When NaBa3SbO6 (R-3c, rhombohedral) is calculated with a learned potential, harmonic, at constant volume, on a structure that the potential relaxed and DFT didn't, the harmonic phonon heat capacity at 298 K calculated with a machine-learned potential is 230 J/(mol K).